| compound | space group | theory | result |
|---|---|---|---|
| Y₂Re₃Al | P6₃/mmc, No. 194 | r2SCAN | formation energy relative to the convex hull 0.0 meV/atom; cohesive energy (E_coh) 6.08 eV atom⁻¹; electronic DOS g(EF) 0.59 per eV per atom; bare linear specific-heat coefficient γb 8.28 mJ/(mol K²); ρ 11.36 g cm⁻³; formation energy per atom including spin-orbit coupling -0.328 eV atom⁻¹ |
| dicesium chromium tetrachloride (Cs₂CrCl₄) | I4/mmm, No. 139 | r²SCAN+U+rVV10 | formation energy relative to the convex hull 15 meV/atom; electronic DOS g(EF) 0.10 per eV per atom; bare linear specific-heat coefficient γb 1.61 mJ/(mol K²); ρ 3.54 g cm⁻³ |
| Na4ScSbO6 | C2 | r2SCAN | molar heat capacity at constant volume at 50 K 25 J/(mol K); molar heat capacity at constant volume at 100 K 91 J/(mol K); molar heat capacity at constant volume at 200 K 191 J/(mol K); molar heat capacity at constant volume at 298 K 239 J/(mol K); molar heat capacity at constant volume at 600 K 282 J/(mol K); molar heat capacity at constant volume at 1000 K 293 J/(mol K) |
| Mn2CoNi9 | P4/mmm | r2SCAN | formation energy relative to the convex hull 3 meV/atom; cohesive energy (E_coh) 4.56 eV atom⁻¹; electronic DOS g(EF) 0.71 per eV per atom; bare linear specific-heat coefficient γb 20.2 mJ/(mol K²); ρ 8.76 g cm⁻³ |